compound, space group, case, theory, remark, result
Be2SnSiAs4, I-4, at 600 K, r²SCAN, -, "κ_L,a 16 W/mK; lattice contribution to the b-axis thermal conductivity 16 W/mK; lattice thermal conductivity κ_l in the c direction 13 W/mK"
Ba2SnBiAs, P21/m, at 300 K, r2SCAN+rVV10, "metallic, and in good metals electrons carry most of the heat; the lattice part leaves out scattering by electrons, so may be too high", κ_L 0.53 W/mK; k_L (no isotope scattering) 0.54 W/mK; phonon thermal conductivity for a grain size of 100 nm 0.45 W/mK; lattice thermal diffusivity α_L 0.52 mm²/s; isochoric heat capacity per unit volume 1.03 MJ/(m³ K); heat-capacity-weighted anharmonic linewidth-to-frequency ratio in percent 4.8
Ag1 Cr2 O8 Y1, #119, at a temperature of 300 K, r²SCAN, -, "κ_L,a 2.0 W/mK; lattice contribution to the b-axis thermal conductivity 2.0 W/mK; lattice thermal conductivity κ_l in the c direction 2.2 W/mK"
Gd2 O3, #167, at a temperature of 600 K, r²SCAN, -, "κ_L,a 5.0 W/mK; lattice contribution to the b-axis thermal conductivity 5.0 W/mK; lattice thermal conductivity κ_l in the c direction 4.2 W/mK"
P4 S13 V2, #2, at a temperature of 300 K, r2SCAN+rVV10, -, κ_L 1.6 W/mK; k_L (no isotope scattering) 1.6 W/mK; phonon thermal conductivity for a grain size of 100 nm 1.1 W/mK; lattice thermal diffusivity α_L 1.1 mm²/s; isochoric heat capacity per unit volume 1.49 MJ/(m³ K); heat-capacity-weighted anharmonic linewidth-to-frequency ratio in percent 1.5
Ba1 Cu1 S3 Ti1, #63, at a temperature of 300 K, r²SCAN, -, "κ_L,a 3.9 W/mK; lattice contribution to the b-axis thermal conductivity 2.6 W/mK; lattice thermal conductivity κ_l in the c direction 2.9 W/mK"
C40 TaGe2, -, at a temperature of 600 K, r²SCAN, "metallic, and in good metals electrons carry most of the heat; by r2SCAN, their part is 17 W/(m K) at 300 K; the lattice part leaves out scattering by electrons, so may be too high", "κ_L,a 3.8 W/mK; lattice contribution to the b-axis thermal conductivity 3.8 W/mK; lattice thermal conductivity κ_l in the c direction 5.3 W/mK"
β-CrAsO4, -, at a temperature of 300 K, r2SCAN+U, -, κ_L 18 W/mK; k_L (no isotope scattering) 18 W/mK; phonon thermal conductivity for a grain size of 100 nm 9.7 W/mK; lattice thermal diffusivity α_L 6.9 mm²/s; isochoric heat capacity per unit volume 2.56 MJ/(m³ K); heat-capacity-weighted anharmonic linewidth-to-frequency ratio in percent 1.1